First-principles data

formula  space group  system  method  remark  result
Tm2NdRb3O6  C2/m  -  r²SCAN shifted to the HSE06 gap  4f levels left out  E_onset (direct absorption, α = 1/μm) 5.14 eV; calculated blueshift of the absorption onset from the bandgap 0.15 eV; E_onset (direct absorption, α = 10/μm) 5.41 eV; direct-transition absorption coefficient α(589 nm) 0.00 per μm; ideal PCE at 0.5 μm absorber thickness (direct transitions only) 0.0 %
P4/nmm ThOS(001) on P63/mmc MoSe2(0001)  -  -  r²SCAN+rVV10  -  work of separation 0.313 J/m2; shortest nearest-neighbor distance across the interface 3.58 angstrom; potential step due to the interface dipole -0.0314 eV
Zn4IrTi5  P4/mmm  -  DFT-r2SCAN  -  C_abs/V of a small sphere in water (400–700 nm) 16 μm²/μm³; C_abs/V of a small sphere in water (700–1350 nm) 4.5 μm²/μm³
Pt4ZrHf2Sb4  I-42m  -  DFT-HSE06  -  ε_∞ 14.6; optical index n 3.82; Δn 0.062; electronic zero-frequency reflectivity R(0) 0.343; high-frequency polarizability α_∞ 49.6 Å³ per formula unit
CdPdInBa  R3m  -  HSEsol  -  mean atomic volume 28 Å³ per atom
Ga2Te3  Cc  -  r²SCAN+rVV10 and r²SCAN  -  main Raman peak position 113 1/cm; percentage contribution of the strongest mode to the total integrated Raman intensity 46; Raman efficiency dS/dΩ of the most intense line 19000 ×10⁻⁹ per cm per sr; Raman efficiency (total) 41000 ×10⁻⁹ per cm per sr; isotropic average of the electronic dielectric tensor 9.94
AlBa3S4Cl  Pnma  -  r²SCAN+rVV10  -  mean Bader basin volume V_Bader of Ba 26.5 Å³; mean Bader basin volume V_Bader of Al 4.7 Å³; mean Bader basin volume V_Bader of S 32.6 Å³; mean Bader basin volume V_Bader of Cl 31.5 Å³
Sn4GeS5Se5  Cm  -  PBEsol+D3(BJ)  doubtful  hole conductivity effective mass (directional harmonic mean) 0.649 m_e
AlZn2Mg3Y3  P-62m  -  DFT-r2SCAN  -  number of electrons in occupied 4d states per Y atom 2.4; mean energy of the filled yttrium 4d states measured from the Fermi level -1.36 eV; number of electrons in occupied 3d states per Zn atom 9.9; mean energy of the filled zinc 3d states measured from the Fermi level -7.01 eV; number of electrons in occupied 3p states per Al atom 3.3; mean energy of the filled aluminum 3p states measured from the Fermi level -1.99 eV
AuIrS2O8  C2/m  Ir-193 Moessbauer spectrometry  DFT-r2SCAN  -  δ(Ir) relative to metallic Ir -2.91 mm/s
film of Sr3Mo on a-SiO2  -  -  r²SCAN with HSE06 band edges  a learned potential made the glass; doubtful  Schottky barrier to the valence band 6.172 eV
Lu3ScO6  R-3  Cr on Sc's site, site 3a at 0 0 0  r²SCAN with HSE06 band edges  Its formation energy is below zero at every Fermi level, so either the crystal takes up this defect in bulk, or a competing phase that would limit it isn't listed  ε(2+/3+) − E_v 0.22 eV; E_c − ε(2+/3+) 5.73 eV; ε(1+/2+) − E_v 0.91 eV; E_c − ε(1+/2+) 5.04 eV; ε(0/1+) − E_v 1.94 eV; E_c − ε(0/1+) 4.02 eV
In4AgCuAu2Te8  Amm2  +3% biaxial (001) strain at constant perpendicular cell length  N12  -  total energy per atom referenced to zero strain 14.84 meV per atom; mean in-plane stress (negative in compression) 2.449 GPa
CuNi12Mn3  P4/mmm  -  r²SCAN+SOC  -  spin-only magnetisation 1.22 T
Fe4Ti5Sb4  R3m  -  PBEsol+DMFT at 600 K with a fixed double counting  -  spectral weight on magnetic ions normalised to the total at the poorer edge of the DMFT energy gap, assigned 0 if there is no gap or a broad band sets it 0.00 %; DMFT lasting moment m averaged over the Fe sites 0.34 μB
Pd2PtSc  P4/mmm  -  MACE-MPA-0 (machine-learned potential)  -  lowest q = 0 optical phonon frequency ν_opt (minus sign if imaginary) 112.1 1/cm
Y2Sc3In2N7  R3m  -  r²SCAN+D3(BJ)  -  calculated lowest direct bandgap 1.618 eV
(211) Cr3Si-type Nb3Sb surface  -  -  DFT-r2SCAN  -  γ_surf 2.1 J/m2
CaNbSbO6  P-31c  at 300 K  DFT-r2SCAN  -  median mean free path of heat-carrying phonons 29 nm; thermal-conductivity-weighted median phonon group velocity 3.0 km/s; thermal-conductivity-weighted median phonon lifetime 9.8 ps
C10H16N10OS2  P-1  -  r²SCAN+rVV10  -  m* of holes at 17° from the a-axis 9.0 m_e; effective hole mass at 15 degrees from the direction perpendicular to the a–c plane 16 m_e; hole effective mass at 18 degrees from the crystallographic c direction 25 m_e
In3Pd2Ca3  P-62m  -  DFT-r2SCAN  -  average Bader charge of Ca 1.35 e; average Bader charge of Pd -1.27 e; average Bader charge of In -0.51 e
Tl2KRbO2  Cm  -  DFT-r2SCAN  -  Rb phonon band center 87 1/cm; K phonon band center 120 1/cm; Tl phonon band center 74 1/cm; O phonon band center 280 1/cm
Zr3Gd4O12  P-1  -  r²SCAN and HSE06  -  ε_∞ 4.11; ε_0 − ε_∞ 16.5; optical index n 2.03; Δn 0.035; electronic zero-frequency reflectivity R(0) 0.115; high-frequency polarizability α_∞ 31.3 Å³ per formula unit
Ni8LaCaC2  P6/mmm  -  DFT-r2SCAN  -  C_abs/V of a small sphere in water (400–700 nm) 16 μm²/μm³; C_abs/V of a small sphere in water (700–1350 nm) 4.9 μm²/μm³